First-principles data

r²SCAN gives Sc2TeS in P63/mmc a real permittivity ε′ at 633 nm of 2.0 and an ε$_{2}$ at 633 nm of 13.